DFT results

Zr₆Ru₅Pt [No. 71] / r2SCAN meta-GGA / energy above hull: 70 meV/atom / cohesive energy: 6.67 eV/atom / states at Fermi level: 0.61 per eV per atom / unenhanced Sommerfeld coefficient: 17.3 mJ/(mol K²) / density: 9.86 g/cm³ / formation energy with spin-orbit coupling: -0.730 eV/atom
Ca₂Pd₅Bi₃ [No. 36] / r2SCAN meta-GGA / energy above hull: 34 meV/atom / cohesive energy: 3.71 eV/atom / states at Fermi level: 0.37 per eV per atom / unenhanced Sommerfeld coefficient: 8.7 mJ/(mol K²) / density: 9.52 g/cm³ / formation energy with spin-orbit coupling: -0.519 eV/atom
La₃BiNTe [No. 11] / r2SCAN+rVV10 / energy above hull: 111 meV/atom / cohesive energy: 5.27 eV/atom / states at Fermi level: 0.48 per eV per atom / unenhanced Sommerfeld coefficient: 6.78 mJ/(mol K²) / density: 6.33 g/cm³ / formation energy with spin-orbit coupling: -1.510 eV/atom
CaCu₈In₃ [No. 160] / r2SCAN meta-GGA / energy above hull: 60 meV/atom / cohesive energy: 3.47 eV/atom / states at Fermi level: 0.47 per eV per atom / unenhanced Sommerfeld coefficient: 13.2 mJ/(mol K²) / density: 8.19 g/cm³